amorphous Si2N2O, Cd on Si's site, mean over sites
functional: HSE06 hybrid DFT
remark: this method failed its lab check in oxides; a learned potential made the glass
transition level above valence band (0/-1): 1.71 eV
transition level below conduction band (0/-1): 2.98 eV
transition level above valence band (-1/-2): 1.60 eV
transition level below conduction band (-1/-2): 3.09 eV

K3AlAs2 (No. 2), Se dopant on an As site, on the 2i (0.13, 0.91, 0.54) site
functional: HSE06 hybrid DFT
transition level above valence band (+1/0): 1.12 eV
transition level below conduction band (+1/0): 0.03 eV

half-Heusler YPdSb (No. 216), H in an interstitial position
functional: r2SCAN with HSE06 band edges
transition level above valence band (0/-1): 0.01 eV
transition level below conduction band (0/-1): 0.42 eV

Al4CO4 (Cmc21), C vacancy
functional: r2SCAN with HSE06 band edges
remark: further charges may be stable
transition level above valence band (+2/+1): 2.32 eV
transition level below conduction band (+2/+1): 2.87 eV
transition level above valence band (+1/0): 3.21 eV
transition level below conduction band (+1/0): 1.97 eV
transition level above valence band (0/-1): 4.38 eV
transition level below conduction band (0/-1): 0.80 eV

ZnSn2O5 (Cmcm), interstitial H
functional: DD-RSH-CAM
transition level above valence band (+1/0): 4.27 eV
transition level below conduction band (+1/0): 0.02 eV

Cu2InGaO4 (No. 164), F dopant on an O site, 2d site at (1/3, 2/3, 0.42)
functional: HSE06 hybrid DFT
transition level above valence band (+1/0): 1.79 eV
transition level below conduction band (+1/0): 0.07 eV

Mg2TeSe (Cm), Te vacancy, site 2a at 0.67 0 0.53
functional: r2SCAN+rVV10 with HSE06 band edges
remark: further charges may be stable
transition level above valence band (+2/0): 1.50 eV
transition level below conduction band (+2/0): 1.51 eV
transition level above valence band (0/-1): 2.87 eV
transition level below conduction band (0/-1): 0.14 eV

cuprous oxide (No. 224), Cl dopant on an O site paired with a Zn dopant on a Cu site
functional: HSE06 hybrid DFT
remark: the host may rearrange around Cl_O–Zn_Cu(-1)
transition level above valence band (0/-1): 1.51 eV
transition level below conduction band (0/-1): 0.52 eV

diopside (calcium magnesium metasilicate), missing Ca atom
functional: r2SCAN with HSE06 band edges
transition level above valence band (-1/-2): 2.52 eV
transition level below conduction band (-1/-2): 4.49 eV

Lu2WO6 (P212121), O vacancy, site 4a at 0.09 0.84 0.03
functional: r2SCAN with HSE06 band edges
transition level above valence band (+2/+1): 3.88 eV
transition level below conduction band (+2/+1): 1.08 eV
transition level above valence band (+1/0): 3.92 eV
transition level below conduction band (+1/0): 1.05 eV
transition level above valence band (0/-1): 4.43 eV
transition level below conduction band (0/-1): 0.53 eV

silver thiophosphate (No. 31), Ni dopant on an Ag site, crystallographic site 4b, atomic coordinates (0.22, 0.3, 0.45)
functional: r2SCAN with HSE06 band edges
transition level above valence band (+1/0): 0.67 eV
transition level below conduction band (+1/0): 1.57 eV
transition level above valence band (0/-1): 1.83 eV
transition level below conduction band (0/-1): 0.41 eV

zircon-type LuVO4 (I41/amd), interstitial H
functional: DD-RSH-CAM
transition level above valence band (+1/0): 3.38 eV
transition level below conduction band (+1/0): 2.61 eV

GaAl3N4 (Cm), interstitial H
functional: DD-RSH-CAM
transition level above valence band (+1/-1): 3.58 eV
transition level below conduction band (+1/-1): 2.07 eV

Sr2MgMoO6 (I4/m), Mn on Mg's site
functional: r2SCAN with HSE06 band edges
transition level above valence band (+5/+4): 0.48 eV
transition level below conduction band (+5/+4): 3.06 eV
transition level above valence band (+4/+3): 0.78 eV
transition level below conduction band (+4/+3): 2.77 eV
transition level above valence band (+3/+2): 0.88 eV
transition level below conduction band (+3/+2): 2.67 eV

spinel zinc gallate (No. 227), missing Ga atom
functional: r2SCAN with HSE06 band edges
transition level above valence band (-2/-3): 2.64 eV
transition level below conduction band (-2/-3): 1.76 eV

Sr4Bi2O9 (P21/c), interstitial O
functional: r2SCAN with HSE06 band edges
remark: further charges may be stable
transition level above valence band (+1/0): 1.10 eV
transition level below conduction band (+1/0): 1.26 eV
transition level above valence band (0/-2): 2.34 eV
transition level below conduction band (0/-2): 0.02 eV

BaGe2As2 (No. 105), O dopant on an As site
functional: r2SCAN+rVV10 with HSE06 band edges
transition level above valence band (+1/-1): 0.42 eV
transition level below conduction band (+1/-1): 0.27 eV

CaMg2As2 (No. 164), La dopant on a Ca site
functional: r2SCAN with HSE06 band edges
transition level above valence band (+1/0): 1.88 eV
transition level below conduction band (+1/0): 0.03 eV

LaSiBO5 stillwellite (No. 144), Eu dopant on a La site
functional: HSE06 hybrid DFT
transition level above valence band (0/-1): 3.55 eV
transition level below conduction band (0/-1): 3.63 eV

C16H12N2O8 (No. 2), Cl dopant on an O site, on the 2i (0.31, 0.17, 0.72) site
functional: r2SCAN+rVV10 with HSE06 band edges
transition level above valence band (+1/0): 1.02 eV
transition level below conduction band (+1/0): 2.22 eV
transition level above valence band (0/-1): 3.10 eV
transition level below conduction band (0/-1): 0.14 eV

tungstenite (tungsten disulfide) (No. 194), Cl dopant on a S site paired with a missing W atom
functional: HSE06 hybrid DFT
remark: Cl_S–v_W(-3) may not be converged; at or just beyond a band edge in HSE06
transition level above valence band (-2/-3): 1.52 eV
transition level below conduction band (-2/-3): -0.01 eV

CaFe2O4-type strontium indate, In-on-Sr antisite
functional: DD-RSH-CAM
remark: further charges may be stable
transition level above valence band (+1/0): 3.79 eV
transition level below conduction band (+1/0): 0.81 eV
transition level above valence band (0/-1): 3.95 eV
transition level below conduction band (0/-1): 0.65 eV

Mg2CdZn2Te5 (No. 119), Li dopant on a Zn site
functional: r2SCAN+rVV10 with HSE06 band edges
transition level above valence band (0/-1): 0.12 eV
transition level below conduction band (0/-1): 2.21 eV

Li2PdO2 (No. 71), Pd-on-Li antisite
functional: r2SCAN with HSE06 band edges
transition level above valence band (+1/0): 1.38 eV
transition level below conduction band (+1/0): 1.82 eV
transition level above valence band (0/-1): 2.23 eV
transition level below conduction band (0/-1): 0.97 eV

LaAgOTe (No. 129), La-on-Ag antisite
functional: HSE06 hybrid DFT
transition level above valence band (+2/+1): 1.37 eV
transition level below conduction band (+2/+1): 1.03 eV
transition level above valence band (+1/0): 1.62 eV
transition level below conduction band (+1/0): 0.77 eV
transition level above valence band (0/-1): 1.71 eV
transition level below conduction band (0/-1): 0.68 eV

MgCd2Te3 (No. 9), H in an interstitial position
functional: DD-RSH-CAM
transition level above valence band (+1/-1): 1.44 eV
transition level below conduction band (+1/-1): 1.19 eV

BaAsSe3 (No. 14), N dopant on a Se site, Wyckoff position 4e at (0.13, 0.19, 0.95)
functional: r2SCAN+rVV10 with HSE06 band edges
transition level above valence band (+1/0): 0.77 eV
transition level below conduction band (+1/0): 1.65 eV
transition level above valence band (0/-1): 0.87 eV
transition level below conduction band (0/-1): 1.54 eV

silver metagermanate (No. 19), As dopant on a Ge site
functional: HSE06 hybrid DFT
transition level above valence band (+1/0): 1.23 eV
transition level below conduction band (+1/0): 0.09 eV

argutite (germanium dioxide), N dopant on an O site
functional: r2SCAN with HSE06 band edges
transition level above valence band (0/-1): 2.38 eV
transition level below conduction band (0/-1): 1.35 eV

barium zirconium borate (No. 148), F dopant on an O site
functional: r2SCAN with HSE06 band edges
transition level above valence band (+1/-1): 4.75 eV
transition level below conduction band (+1/-1): 1.31 eV

Ge4Se3S (No. 2), Ga dopant on a Ge site, on the 2i (0.24, 0.87, 0.38) site
functional: DD-RSH-CAM
transition level above valence band (+1/0): 0.45 eV
transition level below conduction band (+1/0): 1.00 eV
transition level above valence band (0/-1): 0.50 eV
transition level below conduction band (0/-1): 0.95 eV

AgGeSbO5 (No. 15), missing Ge atom
functional: HSE06 hybrid DFT
remark: further charges may be stable
transition level above valence band (+1/-1): 0.51 eV
transition level below conduction band (+1/-1): 1.59 eV
transition level above valence band (-1/-2): 1.57 eV
transition level below conduction band (-1/-2): 0.54 eV
transition level above valence band (-2/-3): 1.90 eV
transition level below conduction band (-2/-3): 0.21 eV